DFT results

SrCaGaGeN [P21/m, No. 11] was studied in r2SCAN meta-GGA, where its energy offset between the first and second valence bands equals 0.56 eV.
TlReCl6 [C2/c, No. 15] was studied in r2SCAN+rVV10, where its μ0M equals 0.11 T and its spin polarisation at the Fermi level equals 100 %.
Within PET-OMAD-S (machine-learned potential), Au2PdSn [R3m, No. 160] is found to have a V/N of 19.5 Å³/atom.
Within r2SCAN meta-GGA, Y6CoAl2 [Imm2, No. 44] is found to have an enthalpy of formation of -0.23 eV atom⁻¹.
CaNb4O6 [P4/mmm, No. 123] was studied in r2SCAN meta-GGA, where its average interband dielectric loss factor ε″ over the 800–2500 nm band equals 8.1.
Within r2SCAN meta-GGA, Ta4NbMo [C2/m, No. 12] is found to have a shortest Ta–Mo distance of 2.77 angstrom and a shortest Ta–Nb distance of 2.82 angstrom.
BaAgAl2Sn [I4mm, No. 107] was studied in r2SCAN meta-GGA, where its unscreened Drude plasma energy equals 3.96 eV, its smallest principal value of unscreened ħω_p equals 1.67 eV, its lowest-energy plasmon equals 11.83 eV, its opaque-surface solar absorptance α_sol equals 44 %, its T_vis of a 10 nm film equals 18 % and its hyperbolic spectral bandwidth Δ(ħω) equals 0.03 eV.
BaHf2CuP4 [Cmcm] was studied in r2SCAN meta-GGA, where its Drude plasma energy ħΩ_p equals 2.59 eV, its RMS Fermi velocity equals 4.09 ×10⁵ m/s, its ρλ equals 32.4 ×10⁻¹⁶ Ω m², its minimum plasma frequency equals 1.77 eV, its largest principal plasma frequency equals 3.24 eV and its resistivity–mean free path product along the best axis equals 20.8 ×10⁻¹⁶ Ω m².
Substitutional iridium on the hafnium site in polar orthorhombic hafnium oxide [Pca21, No. 29] was studied in HSE06 hybrid DFT, where its acceptor ionization energy (0/-1) equals 2.52 eV, its transition level ε(0/-1) measured down from the CBM equals 3.56 eV, its transition level ε(-1/-3) measured from the VBM equals 4.11 eV and its transition level ε(-1/-3) measured down from the CBM equals 1.98 eV.
TiCu6Zn5 [Cmmm, No. 65] was studied in r2SCAN meta-GGA, where its Drude plasma energy ħΩ_p equals 4.47 eV, its RMS Fermi velocity equals 5.85 ×10⁵ m/s, its ρλ equals 16.0 ×10⁻¹⁶ Ω m², its minimum plasma frequency equals 3.44 eV, its largest principal plasma frequency equals 5.35 eV and its resistivity–mean free path product along the best axis equals 10.9 ×10⁻¹⁶ Ω m².
Within r2SCAN meta-GGA, orthorhombic lanthanum yttrium oxide is found to have a bulk-to-shear modulus ratio of 2.22, a speed of longitudinal sound waves of 6.21 km/s, a transverse sound velocity of 3.29 km/s, a mean sound speed of 3.68 km/s, a T_Debye of 442 K and a theoretical minimum κL of 1.2 W m⁻¹ K⁻¹.
LiPaU2S4 [P2/m, No. 10] was studied in r2SCAN meta-GGA, where its shortest Li–S distance equals 2.69 angstrom, its shortest Pa–S distance equals 2.75 angstrom and its shortest U–S distance equals 2.78 angstrom.